Simulation summary

According to r2SCAN+U, 2H-AgFeO2 in P63/mmc has a bulk modulus B_0 of 149 GPa.
At the r2SCAN+rVV10 level, C8H11ClCoN3O5P in C2/m shows a minimum cobalt–chlorine bond distance d_min of 2.42 Å.
According to r²SCAN, ZrCr2CP in Cmcm, no. 63 has a logarithmic volume derivative of the magnetic moment of 4.22 and a bulk modulus of 188 GPa.
At the HSE level, the neutral K vacancy (V_K) (site 1 of 2) in K2TiWN4 in I-4, no. 82 (supercell size: 40 atoms, reference: pure elements) (remark: doubtful: it includes the strain energy of another functional's geometry) shows a formation energy of 3.10 eV.
According to r2SCAN+rVV10 shifted to the HSE06 gap, Ba3Ge4P6 in P21/m, no. 11 has a computed offset of the absorption onset above the band gap of 0.75 eV, an optical absorption edge at 10 μm⁻¹ (direct transitions only) of 2.54 eV, an absorption coefficient at 589 nm from direct transitions of 4.4 per μm and an ideal solar conversion efficiency of a 0.5 micron thick PV cell without phonon-assisted absorption of 14.6 %.
According to r²SCAN, Mn9Co4Ga11 in Cm has an atomic volume of 13.8 A^3/atom.
At the r²SCAN level, La4InAl in C2/m shows an E_above_hull of 42 meV/atom, an atomization energy per atom of 3.99 eV atom⁻¹ and a density of 6.20 g/cm^3.
At the r²SCAN level, NaPd6InO8 in Pm-3, no. 200 shows a palladium 4d occupation number per atom of 8.6, an occupied Pd 4d band centre relative to E_F of -3.09 eV, an indium 5s occupation number per atom of 0.7, an occupied In 5s band centre relative to E_F of -5.82 eV, an indium 5p occupation number per atom of 0.7 and an occupied In 5p band centre relative to E_F of -5.32 eV.
At the r²SCAN level, SrAlSn3 in I4mm, no. 107 shows a real part of the dielectric function at 633 nm of 2.4 and an imaginary part of the relative permittivity at 633 nm of 25.
At the r2SCAN+rVV10 level, the (001) surface plane of n = 2 Ruddlesden–Popper Ba3Hf2S7 (outermost layer S, subsurface Ba, from the bulk band edges) shows a CBM depth below vacuum of 3.37 eV.
At the r2SCAN+rVV10 level, the (110) surface plane of Sr4Mg3Zn2 in C2/m, no. 12 (17.0 Å slab) shows a computed band-gap energy of 0.00 eV.
At the PBEsol+D3(BJ) level, LaHTe2 in P21/m, no. 11 (remark: doubtful) shows an orientationally averaged effective hole mass (harmonic average) of 0.688 m₀.
According to r2SCAN+rVV10, Ti3Ge(110) on a La2SiO5(100) substrate has a shortest nearest-neighbour distance across the interface of 1.97 Å and an interface dipole Δ of 2.14 eV.
According to HSE, KPO3 in P213 has a computed smallest valence-to-conduction band separation at the same k-point of 6.96 eV.
According to r²SCAN, Zr6WTe2 in P-62m, no. 189 has a computed band-gap energy of 0.00 eV.
At the r2SCAN+rVV10 level, Mg(0001) on a ZnGeP2(101) substrate shows a shortest nearest-neighbour distance across the interface of 2.56 Å and an interface dipole Δ of -0.550 eV.
At the r²SCAN level, Ag2BeSiS4 in I-4 shows an atomic volume of 19.1 A^3/atom.
At the r2SCAN0 level, W2Si3O12 in R-3c, no. 167 shows an E_f of -2.62 eV atom⁻¹.
According to GGA-PBEsol, MoRh in P21/m (remark: doubtful: it relaxed to a cell whose proportions differ from the given one's by over 8%) has a total EPC strength λ of 0.494 and an electron mean free path at 300 K of 6.762 nm.
According to r²SCAN, MgPd2Cu in Fm-3m, no. 225 has an ε_2^inter(3 eV) of 9.8 and an ε_2^inter(5 eV) of 5.8.
At the r²SCAN level, Y2RhIrGa2 in Pmc21, no. 26 shows a single-crystal elastic constant C11 of 180 GPa, a single-crystal elastic constant C12 of 123 GPa, a single-crystal elastic constant C13 of 75.0 GPa, a single-crystal elastic constant C22 of 171 GPa, a single-crystal elastic constant C23 of 90.0 GPa and a single-crystal elastic constant C33 of 175 GPa.
According to r²SCAN, ordered Mg0.5Zn0.5Al2 in Pmmm, no. 47 has a minimum zinc–aluminum bond distance d_min of 2.74 Å, a NN Al–Al separation of 2.75 Å and a NN Mg–Mg separation of 2.91 Å.
At the PET-OMat-S (machine-learned potential) level, CdHg2S3 in Imm2, no. 44 shows an atomic volume of 26.7 A^3/atom.
In experiments on Zr2Ni (I4/mcm), the C33 is 147 GPa (CuAl2 (C16) type), the C44 is 23.99 GPa (single crystal, 293 K) and the C66 is 9.66 GPa (single crystal, 293 K). At the vdW-DF3-opt2 level, C16 Zr2Ni shows an elastic stiffness coefficient c33 of 168 GPa, an elastic stiffness coefficient c44 of 26.2 GPa and an elastic stiffness coefficient c66 of 8.6 GPa.